PBEsol+DMFT predicts that MoS8W2Zr (P3m1) has a linear specific heat coefficient γ of 2.78 mJ/(mol K²). PBEsol+DMFT predicts that Fe2La3N3P2 (I4/mmm) has a linear specific heat coefficient γ of 10.06 mJ/(mol K²). r2SCAN meta-GGA gives GeSiY (Cmcm) an E_above_hull of 68 meV per atom, a cohesion energy of 4.83 eV/atom, a density of states at the Fermi energy of 0.41 per eV per atom, a γ_band of 2.94 mJ/(mol K²) and a calculated density of 5.02 g/cc. r2SCAN meta-GGA predicts that SrZrZn4 (P6/mmm) has an E_above_hull of 0.0 meV per atom, a cohesion energy of 2.57 eV/atom, a density of states at the Fermi energy of 0.38 per eV per atom, a γ_band of 5.40 mJ/(mol K²) and a calculated density of 5.87 g/cc. r2SCAN meta-GGA predicts that Ni3PdPt12 (P4/mmm) has an E_above_hull of 10 meV per atom, a cohesion energy of 5.46 eV/atom, a density of states at the Fermi energy of 1.29 per eV per atom, a γ_band of 48.6 mJ/(mol K²), a calculated density of 18.76 g/cc and an energy of formation including the spin-orbit interaction of -0.066 eV/atom. PBEsol+DMFT gives Ga3Ni12Os (P4/mmm) a linear specific heat coefficient γ of 53.90 mJ/(mol K²). r2SCAN meta-GGA gives Sc3CoCu (Fmmm) an E_above_hull of 74 meV per atom, a cohesion energy of 4.31 eV/atom, a density of states at the Fermi energy of 0.62 per eV per atom, a γ_band of 7.35 mJ/(mol K²) and a calculated density of 4.77 g/cc. r2SCAN meta-GGA gives PdSc3Zn8 (R3m) an E_above_hull of 16 meV per atom, a cohesion energy of 2.75 eV/atom, a density of states at the Fermi energy of 0.50 per eV per atom, a γ_band of 14.0 mJ/(mol K²) and a calculated density of 6.72 g/cc.